First-principles data

[MACE-MPA-0 (machine-learned potential)] BiIn2GaO6 (R3): cell volume (hexagonal axes, Z = 3) = 391.4 Å³
[PET-OMat-S (machine-learned potential)] Pb5SSe3Te (I4mm): cell volume = 617.4 Å³, number of atoms in the cell = 20
[DFT-PBEsol] InSc2YN (P4/mmm): cell volume = 93.61 Å³, number of formula units Z = 1, volume per atom = 18.72 Å³
[DFT-r2SCAN] Ag3Ca3As2P (P-6): cell volume (Z = 1) = 187.9 Å³
[DFT-HSE06] KHf3O2 (Immm): cell volume (Z = 4) = 426.6 Å³, volume per atom = 17.78 Å³
[DFT-PBEsol] Ta4C3Si (P63/mmc): cell volume (16 atoms) = 195.5 Å³
[DFT-HSE06] RbYTe2O6 (Pnma): cell volume = 758.4 Å³, number of atoms in the cell = 40
[DFT-HSE06] AlLiSe2 (P-4m2): cell volume (4 atoms) = 91.51 Å³
[PET-OMat-S (machine-learned potential)] Ni2RhIr7 (P3m1): cell volume (Z = 1) = 138.9 Å³
[DFT-r2SCAN] Pb4SrSe4S (Immm): cell volume = 584.4 Å³, number of atoms in the cell = 20
[PET-MAD-S 1.6 (machine-learned potential)] Heusler GaPd2Li: cell volume (Z = 4) = 216.8 Å³
[DFT-r2SCAN] NaAgF4 (C2/m): cell volume = 162.0 Å³, number of atoms in the cell = 12